DFT results

Q: What does HSE give for trigonal C1 Gd2 N2 O2 (space group P-3m1) (+0.75% (0001) biaxial strain)?
A: The theoretical energy band gap is 4.92 eV.

Q: What does r²SCAN give for 6H-perovskite Ba$_3$ZnSb$_2$O$_9$ (at a temperature of 600 K)?
A: The phonon frequency below which 50% of the heat is carried is 80 1/cm and the phonon frequency below which 90% of the heat is carried is 427 1/cm.

Task: estimate the r²SCAN result for monoclinic Ba5 N5 P1 (space group C2/m).
Answer: √⟨u_a²⟩ of N at 298 K 0.100 Å, rms vibrational amplitude of N in the b direction at 298 K 0.112 Å and 298 K rms displacement ⟨u_c²⟩^(1/2) of nitrogen atoms 0.118 Å

Task: estimate the GGA-PBEsol result for trigonal Al2 In1 O6 Sc1 (space group P-3m1) (remark: without LO-TO splitting).
Answer: ω$_{max}$(Γ) 775 1/cm

Task: estimate the HSE result for rhombohedral Cs2 O12 Pa3 Pu1 (space group R-3m).
Answer: theoretical minimum direct band gap 2.87 eV

Q: What does r²SCAN give for Sr3Cu2Ga4 (space group C2/m)?
A: The mass density is 5.04 g cm⁻³.

Task: estimate the HSE result for rhombohedral As2 B7 P3 Sb2 (space group R3m).
Answer: theoretical minimum direct energy gap 2.115 eV

Q: What does r2SCAN+rVV10 give for triclinic Cs1 Pu1 S4 Si1 (space group P-1)?
A: The Pu atomic magnetic moment μ(Pu) is 4.76 μB.

Q: What does r2SCAN+rVV10 give for triclinic C$_{20}$H$_{28}$Cd$_3$N$_2$O$_{20}$ (space group P-1)?
A: The elastic modulus c$_{24}$ is -7.6 GPa, the elastic modulus c$_{25}$ is -7.1 GPa, the elastic modulus c$_{26}$ is -28.8 GPa, the elastic modulus c$_{34}$ is -6.2 GPa, the elastic modulus c$_{35}$ is -11.1 GPa and the elastic modulus c$_{36}$ is -15.6 GPa.

Task: estimate the HSE result for tetragonal Cu1 Hf1 Zr1 (space group I4mm).
Answer: density of states within about 0.2 eV of the Fermi energy 0.418 states/eV per atom and mean Fermi speed 4.287 10⁵ m/s

Q: What does r²SCAN give for rhombohedral As3 Cu12 S16 V1 (space group R3c)?
A: The E_above_hull is 22 meV per atom, the cohesion energy is 3.74 eV atom⁻¹ and the mass density is 4.45 g cm⁻³.

Q: What does r2SCAN + spin-orbit coupling give for rocksaline MgMoN$_2$ (remark: The undoped crystal's own electrons and holes change the coefficient by 10 μV/K or more up to 10¹⁸ per cm³ at 900 K, and the second set's often at heavier doping and lower temperature too. Those values hang on the gap, and on giving electrons and holes the same relaxation time. r2SCAN usually makes a gap too narrow. HSE06 gives these bands a gap of 1.24 eV)?
A: The conductivity-to-relaxation-time ratio (undoped, a direction, 600 K) is 0.0038 ×10¹⁸ per Ω m s, the conductivity-to-relaxation-time ratio (undoped, a direction, 900 K) is 0.095 ×10¹⁸ per Ω m s, the intrinsic c-axis conductivity normalised by the relaxation time τ at 600 K is 0.00068 ×10¹⁸ per Ω m s and the intrinsic c-axis conductivity normalised by the relaxation time τ at 900 K is 0.019 ×10¹⁸ per Ω m s.

Q: What does r2SCAN+SOC give for hexagonal Al6 Ge2 Ru1 (space group P-62m)?
A: The cell volume per atom is 16.4 Å³ per atom.

Task: estimate the HSE06 + spin-orbit coupling result for CB electrons in orthorhombic F3 Tl1 (space group Pnma).
Answer: max. power factor/τ (T = 300 K) 2.4 ×10¹⁰ W/(m K² s), max. power factor/τ (T = 600 K) 6.6 ×10¹⁰ W/(m K² s) and max. power factor/τ (T = 900 K) 12 ×10¹⁰ W/(m K² s)

Task: estimate the r²SCAN result for tetragonal Al1 Ca2 Cu3 Zn4 (space group P-4m2).
Answer: ħω_p (intraband, unscreened) 5.95 eV, smallest principal Drude plasma energy ħω_p 4.62 eV, lowest plasmon energy ħω_pl 11.97 eV, −ε′/ε″ (633 nm) 1.7, percentage of solar radiation absorbed by an opaque slab 21 % and T$_{lum}$ (film thickness 10 nm) 35 %

Q: What does r²SCAN give for rhombohedral C4 S8 Ta8 V1 (space group R-3m)?
A: The size of the spin moment per vanadium atom with spin-orbit interaction included is 2.19 μB.

Task: estimate the r²SCAN result for 193Ir Mössbauer spectroscopy of cubic B1 Ir3 Y1 (space group Pm-3m).
Answer: Ir isomer shift relative to Ir metal -0.43 mm/s

Q: What does r2SCAN + spin-orbit coupling give for holes in PdSnSe3 (space group C2/m) (remark: The undoped crystal's own electrons and holes change the coefficient by 10 μV/K or more up to 10¹⁹ per cm³ at 900 K, and the second set's often at heavier doping and lower temperature too. Those values hang on the gap, and on giving electrons and holes the same relaxation time. r2SCAN usually makes a gap too narrow)?
A: The max. power factor/τ (T = 300 K) is 4.5 ×10¹⁰ W/(m K² s) and the max. power factor/τ (T = 600 K) is 9.8 ×10¹⁰ W/(m K² s).

Task: estimate the r²SCAN result for the (101) facet of tetragonal Cu2 Hg1 Se4 Si1 (space group I-42m) (terminated by a half layer of Hg, with Se beneath).
Answer: mean in-plane tensile surface stress -0.3 N/m

Task: estimate the r²SCAN result for Re4Al11 (space group P-1).
Answer: number of 5d electrons per rhenium atom in filled states 6.5, occupied Re 5d band center relative to the Fermi level -2.52 eV, number of 3p electrons per aluminum atom in filled states 2.1 and occupied Al 3p band center relative to the Fermi level -4.19 eV

Task: estimate the r²SCAN result for tetragonal Ga3 In4 Sr2 Zn1 (space group P-4m2).
Answer: CIELAB lightness L* 82, a* value -1, CIELAB b* (+ yellow, − blue) -1 and CIELAB chroma C* 1

Task: estimate the r2SCAN+rVV10 and r2SCAN result for tetragonal As2 Ba2 Ca2 O1 (space group I4/mmm).
Answer: frequency of the strongest IR mode 335 1/cm, infrared intensity I$_{IR}$ of the strongest IR-active phonon 1361 km/mol, combined IR intensity of all vibrational modes 3675 km/mol and highest polar longitudinal optical phonon frequency 375 1/cm

Task: estimate the r²SCAN result for cubic Na2 Rb1 Si17 (space group Fd-3m).
Answer: elastic modulus c$_{11}$ 158 GPa, elastic modulus c$_{12}$ 44.0 GPa and elastic modulus c$_{44}$ 55.5 GPa

Q: What does TM give for the (010) facet of monoclinic ordered Sc$_{0.25}$In$_{0.25}$Al$_{0.5}$N (space group C2/m) (thickness t = 4.6 Å) (remark: doubtful: it includes the strain energy of another functional's geometry)?
A: The surface formation energy is 2.77 J/m2.

Task: estimate the r²SCAN result for MnPd3Au (space group C2/c).
Answer: net magnetic moment μ 0.00 μ_B/atom

Task: estimate the r²SCAN result for monoclinic ordered Cs$_{1.5}$Rb$_{0.5}$PdTe$_2$ (space group C2) (remark: doubtful).
Answer: static relative permittivity 9.8

Task: estimate the r²SCAN result for monoclinic N10 Si7 Sr1 (space group Pc).
Answer: theoretical minimum direct band gap 4.76 eV

Q: What does r²SCAN give for trigonal La1 Rh1 Te1 (space group P3m1)?
A: The volume-normalised absorption cross-section of a small spherical particle in water over 400–700 nm is 15 μm²/μm³ and the volume-normalised absorption cross-section of a small spherical particle in water over 700–1350 nm is 2.9 μm²/μm³.

Q: What does HSE06 with independent particles, at long wavelengths give for orthorhombic Nb1 O6 Sr2 Tm1 (space group Imm2)?
A: The long-wavelength birefringence in the independent-particle approximation with HSE06 bands is 0.004 and the n(0) (HSE06, IPA) is 1.96.

Task: estimate the r2SCAN+rVV10 result for monoclinic K2 S6 Sn1 Y2 (space group C2/m).
Answer: ΔH$_f$ -1.71 eV atom⁻¹

Task: estimate the LAK result for orthorhombic Ag1 Ti1 (space group Pmma) (+2.4% (010) biaxial strain).
Answer: net magnetic moment μ 0.68 μ_B/atom

Task: estimate the HSE result for tetragonal Fe1 O6 Sn1 Sr2 (space group P4/mmm).
Answer: theoretical energy gap for one spin direction 3.00 eV